Calculated properties

* VFeP<sub>2</sub>S<sub>6</sub> [C2]: rVV10 cell volume V 389.8 Å³, number of formula units Z 2
* CuAg<sub>2</sub>O [C2/m]: LDA+U cell volume V (Z = 4) 205.5 Å³
* B<sub>3</sub>P<sub>2</sub>N [Cmc2<sub>1</sub>]: GFN1-xTB (tight binding) cell volume V (24 atoms) 231.6 Å³, volume per atom 9.649 Å³
* D022 TaNi3 [I4/mmm]: r2SCAN cell volume V (Z = 2) 96.08 Å³
* MgSb<sub>4</sub>O<sub>8</sub> [P-1]: r2SCAN cell volume V (Z = 1) 187.6 Å³, volume per atom 14.43 Å³
* Ga<sub>2</sub>AlAs<sub>2</sub>Sb [Cm]: PET-MAD-S 1.6 (machine-learned potential) cell volume V (12 atoms) 297.1 Å³
* Sr<sub>2</sub>Ca<sub>6</sub>IrPd [Fm-3m]: r2SCAN cell volume V (Z = 4) 1483 Å³, volume per atom 37.07 Å³
* CaGa6Se10 [C2]: r²SCAN+rVV10 cell volume V 1739 Å³, number of atoms in the cell 68, volume per atom 25.58 Å³
* Y<sub>8</sub>Se<sub>3</sub>S<sub>4</sub> [C2/m]: r2SCAN cell volume V (Z = 2) 705.6 Å³
* Hf<sub>3</sub>Co<sub>2</sub>Si<sub>3</sub> [Cmcm]: PBE cell volume V 486.1 Å³, number of formula units Z 4
* Zn<sub>6</sub>TeS<sub>2</sub>Se<sub>3</sub> [C2]: Stillinger-Weber (force field) cell volume V (24 atoms) 547.8 Å³
* AgNO<sub>3</sub>·H<sub>2</sub>O [C2]: r²SCAN+D4 cell volume V (32 atoms) 353.0 Å³